First-principles data

formula, symmetry, case, functional, work function Φ [eV]
Eu3Al2P4, "C2/c, monoclinic", "(101)-oriented surface, Al termination above P", r2SCAN meta-GGA, 2.80